Computed values

At the r²SCAN level, amorphous Fe$_{83}$Mo$_{5}$P$_{12}$ alloy (at.%) (remark: a learned potential made the glass) shows a phonon heat capacity C$_{v}$(100 K) in the harmonic approximation of 0.240 J/g·K, a phonon heat capacity C$_{v}$(150 K) in the harmonic approximation of 0.327 J/g·K, a phonon heat capacity C$_{v}$(200 K) in the harmonic approximation of 0.373 J/g·K, a phonon heat capacity C$_{v}$(250 K) in the harmonic approximation of 0.399 J/g·K, a phonon heat capacity C$_{v}$(300 K) in the harmonic approximation of 0.415 J/g·K and a phonon heat capacity C$_{v}$(400 K) in the harmonic approximation of 0.431 J/g·K. According to r²SCAN+rVV10, orthorhombic PHS$_{2}$ (Pna2$_{1}$, No. 33) has a hull distance of 27 meV per atom, a crystal binding energy relative to isolated atoms of 3.18 eV per atom and a theoretical density of 2.04 g/cm^3. At the r²SCAN+rVV10 level, rhombohedral Pb$_{3}$Bi$_{2}$Te$_{2}$Se$_{4}$ (R$\bar{3}$m, No. 166) shows a hull distance of 0.0 meV per atom, a crystal binding energy relative to isolated atoms of 3.27 eV per atom, a theoretical density of 7.89 g/cm^3 and a formation energy per atom including spin-orbit coupling of -0.426 eV per atom. At the PBEsol on HSE06 bands + SOC level, positive charge carriers (holes) in LiNbO3-type lithium tantalate shows a drift mobility at 300 K of 5.3 cm2/V·s, a weighted mobility μ$_{w}$ at 300 K of 51 cm2/V·s, a diffusivity D (T = 300 K) of 0.14 cm²/s, a τ$_{m}$(300 K) of 8.7 fs, an acoustic phonon contribution to resistivity (to the nearest 5%) of 10 and a conductivity mass (300 K) of 2.9 mₑ.